Calculated properties

| crystal | symmetry | theory | result |
|---|---|---|---|
| ScKS2 | R-3m | DFT (r2SCAN) | mean K Bader volume 20.2 Å³; mean Sc Bader volume 10.3 Å³; mean S Bader volume 30.7 Å³ |
| MnRb2BrCl5 | I4mm | r²SCAN+U+rVV10 | mean Rb Bader volume 26.2 Å³; mean Mn Bader volume 8.5 Å³; mean Br Bader volume 32.7 Å³; mean Cl Bader volume 29.2 Å³ |
| ZrCu2TeSe2 | C2/m | DFT (r2SCAN) | mean Cu Bader volume 14.5 Å³; mean Zr Bader volume 14.2 Å³; mean Te Bader volume 33.1 Å³; mean Se Bader volume 32.4 Å³ |
| Ba2UO5 | C2/c | DFT (r2SCAN) | mean Ba Bader volume 25.1 Å³; mean U Bader volume 14.6 Å³; mean O Bader volume 16.3 Å³ |
| PtPd2Hf | I4/mmm | DFT (r2SCAN) | mean Hf Bader volume 12.2 Å³; mean Pd Bader volume 16.3 Å³; mean Pt Bader volume 19.2 Å³ |
| Al8Rh2Mn | Immm | DFT (r2SCAN) | mean Mn Bader volume 18.0 Å³; mean Rh Bader volume 32.7 Å³; mean Al Bader volume 9.9 Å³ |
| AgTl2RbBr4 | Cmcm | r²SCAN+rVV10 | mean Rb Bader volume 29.8 Å³; mean Tl Bader volume 31.9 Å³; mean Ag Bader volume 23.8 Å³; mean Br Bader volume 40.2 Å³ |
| Ba2CaIn2P4 | C2/m | r²SCAN+rVV10 | mean Ba Bader volume 27.9 Å³; mean Ca Bader volume 13.9 Å³; mean In Bader volume 20.2 Å³; mean P Bader volume 32.7 Å³ |
| Li2RhGa | F-43m | DFT (r2SCAN) | mean Li Bader volume 3.2 Å³; mean Rh Bader volume 26.8 Å³; mean Ga Bader volume 19.2 Å³ |
| Zr3TeCl7 | P3m1 | r²SCAN+rVV10 | mean Zr Bader volume 14.1 Å³; mean Te Bader volume 41.1 Å³; mean Cl Bader volume 30.7 Å³ |
| SnNi4Zr | F-43m | DFT (r2SCAN) | mean Zr Bader volume 13.1 Å³; mean Ni Bader volume 12.5 Å³; mean Sn Bader volume 18.0 Å³ |
| CaYPtAu | Amm2 | DFT (r2SCAN) | mean Ca Bader volume 13.4 Å³; mean Y Bader volume 16.2 Å³; mean Pt Bader volume 32.1 Å³; mean Au Bader volume 31.4 Å³ |